Calculations on interstitial Sn in orthorhombic SrSnO3 in Pnma (in the growth that favours it most) with r2SCAN with HSE06 band edges (remark: further charges may be stable) yield a defect formation energy at the valence band maximum (q = +4) of -3.50 eV, a defect formation energy at the valence band maximum (q = +1) of 4.35 eV and a defect formation energy at the valence band maximum (q = 0) of 7.87 eV.